## KBr2Cl (C2/m)
r2SCAN+rVV10 results
total spin moment: 0.00 μB/formula unit

## germanium selenide (No. 198)
DFT-r2SCAN results
total spin moment: 0.00 μB/formula unit

## CeNaSe2 (No. 166)
DFT-PBEsol results
total spin moment: 1.0 μB/formula unit

## C3PY5 (No. 12)
DFT-r2SCAN results
total spin moment: 0.00 μB/formula unit

## lithium manganese phosphate (No. 82)
r2SCAN0 results
remark: other calculations of this phase find no net moment
total spin moment: 5.00 μB/formula unit

## Cd9Mg26SnTe36 (No. 115)
HSEsol results
total spin moment: 0.00 μB/formula unit

## GeMnSe3 (No. 148)
r2SCAN+rVV10 results
total spin moment: 4.0 μB/formula unit

## CuMgBeInTe4 (Pc)
r2SCAN+rVV10 results
total spin moment: 0.00 μB/formula unit

## HfO5Y2 (No. 63)
DFT-r2SCAN results
total spin moment: 0.00 μB/formula unit

## HfPaRu2 (No. 225)
DFT-r2SCAN results
remark: the magnetic order is undecided
total spin moment: 0.50 μB/formula unit

## Ba2Sr2Cu2MgScO5TeSeF (P4/nmm)
HSE06+D3 results
total spin moment: 0.00 μB/formula unit

## Cs4CrSeS3 (Cm)
DFT-PBEsol results
remark: another spin order may be lower
total spin moment: 2.00 μB/formula unit